{"formula": "monoclinic GaAl3In2As4P2", "sg": "Cm", "case": "under 4 GPa", "xc": "N12", "atomic volume [A^3/atom]": 22.0}
{"formula": "monoclinic BaTeF6", "sg": "C2/m", "xc": "DFT (r2SCAN)", "formation energy from the elements [eV/atom]": -2.91}
{"formula": "rhombohedral Sc8As3Te4S", "sg": "R-3m", "case": "neutral tellurium on the arsenic site, 32 atoms per supercell", "xc": "HSE03", "density of states N(E) averaged over approximately EF ± 0.4 eV [states/eV per atom]": 0.401}
{"formula": "orthorhombic cerium rhodium germanide (CeRhGe)", "sg": "Pnma", "xc": "DFT (r2SCAN)", "ε1 at 633 nm": 6.9, "absorptive part ε2 of the complex permittivity for 633 nm light": 20}
{"formula": "orthorhombic intermetallic ScFeRu", "sg": "Imma", "xc": "DFT (r2SCAN)", "hyperbolic bandwidth [eV]": 0.00, "average interband contribution to Im(ε) in the 800–2500 nm range": 48}
{"formula": "TiNb6Rh", "sg": "Cmmm", "xc": "DFT (r2SCAN)", "plasma energy [eV]": 5.06, "r.m.s. Fermi speed [×10⁵ m/s]": 4.06, "resistivity–mean free path product (ρλ) [×10⁻¹⁶ Ω m²]": 8.63, "minimum plasma energy ħω_p [eV]": 4.30, "ħω_p (max) [eV]": 6.19, "figure of merit ρλ along the optimal transport axis [×10⁻¹⁶ Ω m²]": 6.34}
{"formula": "Mn2WO5", "sg": "C2/c", "xc": "r²SCAN+U shifted to the HSE06 gap", "refractive index n for 589 nm light polarised at 7° to the c axis": 2.33, "refractive index at 589 nm nearly normal to the bc plane": 2.51, "refractive index for 589 nm light polarised parallel to the b-axis": 2.54}
{"formula": "rock-salt BaTe", "sg": "Fm-3m", "case": "O on Te's site, in the growth that favours it most", "xc": "r²SCAN+rVV10 with HSE06 band edges", "formation energy ΔEf with the Fermi level at the center of the bandgap [eV]": 1.74}